DFT results

chalcopyrite GaAlP<sub>2</sub> / PBE / volumetric mass density 3.15 g/cm³ / E<sub>compound</sub> − E<sub>competing</sub> phases 3 meV/atom / cohesive energy 3.78 eV/atom
Cu<sub>2</sub>Al<sub>3</sub>AsSe<sub>4</sub> (space group #119) / r2SCAN / volumetric mass density 4.55 g/cm³ / E<sub>compound</sub> − E<sub>competing</sub> phases 13 meV/atom / cohesive energy 3.87 eV/atom
iron(III) molybdate (Fe<sub>2</sub>Mo<sub>3</sub>O<sub>12</sub>) (space group #6) / PBE+U / volumetric mass density 2.70 g/cm³
LaSeBr (space group #166) / r²SCAN+rVV10 / volumetric mass density 5.33 g/cm³ / E<sub>compound</sub> − E<sub>competing</sub> phases 59 meV/atom / cohesive energy 5.08 eV/atom
MnFe2O3(OH)3 (space group Pmn21) / r²SCAN+U / volumetric mass density 4.39 g/cm³ / E<sub>compound</sub> − E<sub>competing</sub> phases 21 meV/atom
LaTi2O5F (space group Cm) / PBEsol / volumetric mass density 4.65 g/cm³
Ta<sub>4</sub>CoRu<sub>3</sub> (space group #229) / r2SCAN / volumetric mass density 14.56 g/cm³ / cohesive energy 7.23 eV/atom / D(E<sub>F</sub>) 0.81 per eV per atom
NaGe<sub>3</sub>P<sub>3</sub> (space group #26) / r2SCAN / volumetric mass density 3.48 g/cm³ / E<sub>compound</sub> − E<sub>competing</sub> phases -20 meV/atom / cohesive energy 3.49 eV/atom
YTa<sub>2</sub>Os<sub>3</sub> (space group #99) / r2SCAN / volumetric mass density 16.25 g/cm³ / E<sub>compound</sub> − E<sub>competing</sub> phases 24 meV/atom / cohesive energy 7.75 eV/atom / D(E<sub>F</sub>) 0.53 per eV per atom
In<sub>2</sub>ScN<sub>3</sub> (space group #164) / PBEsol / volumetric mass density 7.238 g/cm³ / nearest-neighbor distance averaged over all atoms 2.284 angstrom / lattice parameter along the a axis 3.263 angstrom / c-axis lattice parameter 7.878 angstrom / average distance from the Sc site to its 6 nearest neighbors 2.249 angstrom
YZnSn (space group #156) / r2SCAN / volumetric mass density 6.60 g/cm³ / E<sub>compound</sub> − E<sub>competing</sub> phases 37 meV/atom / cohesive energy 3.60 eV/atom / D(E<sub>F</sub>) 0.33 per eV per atom
NaLu<sub>2</sub>TaO<sub>6</sub> (space group #146) / r²SCAN+rVV10 / volumetric mass density 8.42 g/cm³ / E<sub>compound</sub> − E<sub>competing</sub> phases 29 meV/atom / cohesive energy 6.97 eV/atom
TaCCl (space group #59) / r²SCAN+rVV10 / volumetric mass density 6.92 g/cm³ / E<sub>compound</sub> − E<sub>competing</sub> phases 258 meV/atom / cohesive energy 6.58 eV/atom / D(E<sub>F</sub>) 0.00 per eV per atom
Cr<sub>3</sub>V<sub>16</sub>O<sub>20</sub> (space group #12) / r²SCAN+U / volumetric mass density 5.27 g/cm³ / E<sub>compound</sub> − E<sub>competing</sub> phases 73 meV/atom
ScPdIn (space group #189) / r2SCAN / volumetric mass density 7.63 g/cm³ / E<sub>compound</sub> − E<sub>competing</sub> phases -23 meV/atom / cohesive energy 4.32 eV/atom / D(E<sub>F</sub>) 0.68 per eV per atom
CoGa2 (space group P4/mmm) / r2SCAN / volumetric mass density 7.52 g/cm³ / E<sub>compound</sub> − E<sub>competing</sub> phases -16 meV/atom / cohesive energy 3.67 eV/atom / D(E<sub>F</sub>) 0.52 per eV per atom
ZrSnO<sub>3</sub> (space group #62) / r²SCAN+rVV10 / volumetric mass density 5.99 g/cm³ / E<sub>compound</sub> − E<sub>competing</sub> phases 206 meV/atom / cohesive energy 6.26 eV/atom
CaZnF4 (space group I41/a) / r2SCAN / volumetric mass density 3.97 g/cm³ / E<sub>compound</sub> − E<sub>competing</sub> phases 13 meV/atom / cohesive energy 4.58 eV/atom
Ca2FeTaO6 (space group R3) / r²SCAN+U / volumetric mass density 5.77 g/cm³
Mn2TeO6 (space group P-31c) / PBE / volumetric mass density 5.42 g/cm³ / E<sub>compound</sub> − E<sub>competing</sub> phases 129 meV/atom / cohesive energy 4.54 eV/atom; vs observed: Mn2TeO6 (trirutile, P42/mnm): density 5.69 g/cm³ (powder, 293 K, pycnometry)
WReB (space group #46) / r2SCAN / volumetric mass density 17.77 g/cm³ / cohesive energy 7.50 eV/atom / D(E<sub>F</sub>) 0.479 per eV per atom
Rb<sub>2</sub>NiCl<sub>6</sub> (space group #139) / r²SCAN+rVV10 / volumetric mass density 3.27 g/cm³ / cohesive energy 3.00 eV/atom
NaVH<sub>4</sub> (space group #123) / r2SCAN / volumetric mass density 2.59 g/cm³ / E<sub>compound</sub> − E<sub>competing</sub> phases 31 meV/atom / cohesive energy 2.72 eV/atom / D(E<sub>F</sub>) 0.05 per eV per atom
OsBe<sub>3</sub> (space group #59), non-spin-polarized / PBE / volumetric mass density 9.62 g/cm³ / cohesive energy 5.20 eV/atom / D(E<sub>F</sub>) 0.05 per eV per atom